Calculated properties

At the r2SCAN+D3(BJ) level, ordered ZrS$_{0.5}$SeTe$_{0.5}$ (P3m1, #156) shows a volume of 26 Å³ per atom.

At the DFT (r2SCAN) level, AlAgYCa (F-43m, #216) shows a volume of 25 Å³ per atom.

According to DFT (r2SCAN), K$_{3}$Ge(OH)S$_{3}$·H$_{2}$O (P-1, #2) has a volume of 19 Å³ per atom.

According to r2SCAN+rVV10, SnMg$_{6}$Se$_{8}$ (Fm-3m, #225) has a volume of 22 Å³ per atom.

At the DFT (r2SCAN) level, Al$_{3}$PtLa$_{2}$ (R-3m, #166) shows a volume of 21 Å³ per atom.

According to r2SCAN+rVV10, C8H12BGaIN4S2 (C2/m) has a volume of 12 Å³ per atom.

At the DFT (r2SCAN) level, Al$_{6}$Cu$_{6}$Sr (Immm, #71) shows a volume of 15 Å³ per atom.

According to DFT (r2SCAN), Cu$_{4}$Ba$_{3}$As$_{4}$ (C2/m, #12) has a volume of 24 Å³ per atom.

At the MACE-MPA-0 (machine-learned potential) level, ScGaO3 (C2/c) shows a volume of 12 Å³ per atom.

According to vdW-DF3-opt2, SnCa$_{6}$Sr$_{6}$Si$_{5}$ (P-6, #174) (-0.75% biaxial strain in the (0001) plane) has a volume of 30 Å³ per atom.

According to r2SCAN+rVV10, SnSiTe3 (P-31m) has a volume of 31 Å³ per atom.

At the PBE+U level, V$_{4}$AlS$_{8}$ (F-43m, #216) shows a volume of 19 Å³ per atom.